1. orthorhombic Sc2InAlN4 in Cmmm, No. 65: DFT (LDA) volume of the conventional unit cell (16 atoms) 168.8 Å³
2. ScNiCuSn in F-43m: LAK volume of the conventional unit cell 259.6 Å³, number of atoms in the cell 16
3. monoclinic Ti3Si5Ge in C2, No. 5: DFT-HSE06 volume of the conventional unit cell 255.0 Å³, number of formula units Z 2
4. monoclinic Zr3TiN4O2 in Cm, No. 8: r2SCANh volume of the conventional unit cell 261.0 Å³, number of formula units Z 2
5. orthorhombic MgPt3Cu2 in Cmmm, No. 65: DFT-r2SCAN volume of the conventional unit cell 168.6 Å³, number of formula units Z 2
6. hexagonal NbCrPt5 in P6/mmm, No. 191: DFT-r2SCAN volume of the conventional unit cell 226.2 Å³, number of formula units Z 2
7. tetragonal CaIn2Te4 in I4/m, No. 87: DFT-r2SCAN volume of the conventional unit cell 530.1 Å³, number of formula units Z 2, volume per atom 37.86 Å³
8. rhombohedral Sb4Al3PAs6 in R3m, No. 160: SevenNet-0 (machine-learned potential) (remark: doubtful: it relaxed to a cell whose proportions differ from the given one's by over 8%) volume of the conventional unit cell (hexagonal axes) 1200 Å³, number of formula units Z 3, volume per atom 28.58 Å³
9. rock-salt indium mononitride in Fm-3m, No. 225: WC volume of the conventional unit cell 102.3 Å³, number of atoms in the cell 8, volume per atom 12.79 Å³
10. orthorhombic Rh3Ga in Pmmn, No. 59: DFT-r2SCAN volume of the conventional unit cell 110.2 Å³, number of formula units Z 2
11. orthorhombic Co4Pd3Ru in Immm, No. 71: DFT-r2SCAN volume of the conventional unit cell 208.8 Å³, number of formula units Z 2
12. trigonal TiMoC in P3m1, No. 156: MACE-MPA-0 (machine-learned potential) volume of the conventional unit cell 36.94 Å³, number of atoms in the cell 3, volume per atom 12.31 Å³
13. rhombohedral V2MnCoSb2 in R3m, No. 160: DFT-r2SCAN volume of the conventional unit cell (hexagonal axes, 18 atoms) 289.3 Å³
14. ordered Hf0.5Zr0.5O2 in Pc, No. 7: DFT-PBEsol volume of the conventional unit cell (12 atoms) 132.7 Å³
15. orthorhombic divanadium pentoxide in Pbam, No. 55: DFT-PBEsol (remark: doubtful: it relaxed to a cell whose proportions differ from the given one's by over 8%) volume of the conventional unit cell 194.8 Å³, number of atoms in the cell 14
16. orthorhombic titanium(IV) oxide in Pmmn, No. 59: rev-vdW-DF2 volume of the conventional unit cell (Z = 2) 68.22 Å³
17. InAgO in P4/mmm: DFT-r2SCAN volume of the conventional unit cell 52.23 Å³, number of atoms in the cell 3
18. monoclinic Ag2Cd3Sn in C2/m, No. 12: rSCAN volume of the conventional unit cell (12 atoms) 248.8 Å³
19. Cs4SnGe8 in Cm: DFT-r2SCAN volume of the conventional unit cell 991.9 Å³, number of formula units Z 2
20. tetragonal Li2Pd2In in P41212, No. 92: DFT-r2SCAN volume of the conventional unit cell 301.0 Å³, number of atoms in the cell 20
21. rhombohedral Ag6AsPS6 in R3, No. 146: PET-OMAD-S (machine-learned potential) volume of the conventional unit cell (hexagonal axes, 42 atoms) 848.6 Å³
22. lacunar spinel GaV4Se8 in F-43m, No. 216: DFT-PBEsol volume of the conventional unit cell (Z = 4) 1015 Å³
23. orthorhombic Sn4OF6 in P212121, No. 19: SevenNet-l3i5 (machine-learned potential) volume of the conventional unit cell 927.8 Å³, number of formula units Z 4
24. PbZr(PO4)2 in C2/m: DFT-r2SCAN volume of the conventional unit cell 341.0 Å³, number of formula units Z 2, volume per atom 14.21 Å³